First-principles data

| Formula | Space group | Method | Density of states within about 0.2 eV of the Fermi level [states/eV per atom] | Shear modulus (Hill average) [GPa] | Young's modulus (Hill average) [GPa] | Poisson's ratio (Hill average) | Longitudinal speed of sound in a polycrystal [km/s] | Transverse speed of sound in a polycrystal [km/s] |
|---|---|---|---|---|---|---|---|---|
| Rh6Pt | C2/m | HSE06 hybrid DFT | 0.894 | 159.3 | 404.1 | 0.268 | 5.984 | 3.367 |